DFT results

r2SCANh gives Sr$_{16}$LuRh$_7$Ta$_8$O$_{48}$ (space group I4/m) a volume of the conventional unit cell (160 atoms) of 2013 Å³. r²SCAN gives hexagonal antiperovskite LiBa$_3$N a unit-cell volume (Z = 2) of 409.5 Å³. r²SCAN predicts that Hf$_4$AlC$_2$N (space group P6$_3$mc) has a unit cell volume (Z = 2) of 227.2 Å³ and a volume per atom of 14.20 Å³. GGA-PBEsol gives RbKBi$_4$ (space group I$\bar{4}$m2) a unit cell volume of 425.9 Å³, a number of formula units Z of 2 and a volume per atom of 35.49 Å³. GGA-PBEsol predicts that UMo$_4$Al$_8$ (space group I4/mmm) has a cell volume of 432.1 Å³ and a number of atoms in the cell of 26. MACE-MPA-0 (machine-learned potential) predicts that Ca2LaYAg2Te6 (space group C2/m) has a cell volume V of 741.9 Å³ and a number of atoms in the cell of 24. r²SCAN predicts that Li$_2$FeI$_4$ (space group P$\bar{4}$2m) has a volume of the unit cell of 249.9 Å³ and a number of atoms in the cell of 7. MS2 gives A15 Nb$_3$Ga (space group Pm$\bar{3}$n) a volume of the unit cell (Z = 2) of 137.8 Å³. r²SCAN predicts that TlIn$_5$S$_8$ (space group Cm) has a volume of the conventional unit cell (Z = 2) of 674.0 Å³. r²SCAN gives RbN3 (space group R-3m) a unit-cell volume (hexagonal axes, 12 atoms) of 283.8 Å³ and a volume per atom of 23.65 Å³. PET-MAD-S 1.6 (machine-learned potential) gives SnCd$_2$F$_6$ (space group I4/mmm) a unit-cell volume of 251.9 Å³ and a number of atoms in the cell of 18. GGA-PBE predicts that AlIn$_3$ (space group Pm$\bar{3}$m) has a cell volume of 101.3 Å³ and a number of formula units Z of 1. PET-OMAD-S (machine-learned potential) predicts that ordered Ge$_{0.6}$Si$_{0.4}$ (space group R$\bar{3}$m) has a unit cell volume (hexagonal axes) of 646.1 Å³ and a number of atoms in the cell of 30. r²SCAN gives tetragonal DyCo4B4 (space group P4_2/nmc) a cell volume V (Z = 2) of 172.3 Å³. r²SCAN gives Ni4In2RhRuO12 (space group R3) a unit cell volume (hexagonal axes, 60 atoms) of 630.6 Å³. r2SCAN+rVV10 gives iron platinum (space group Pmma) a conventional cell volume of 54.80 Å³ and a number of atoms in the cell of 4.